First-principles data

We ran SevenNet-0 (machine-learned potential) on Ta3Mo2 (space group R-3m, rhombohedral) and found that its volume of the unit cell (hexagonal axes) is 258.3 Å³ and its number of atoms in the cell is 15.
We ran r2SCAN+D4+SOC on HgCu5 (space group P-62m) and found that its volume of the unit cell is 76.77 Å³ and its number of formula units Z is 1.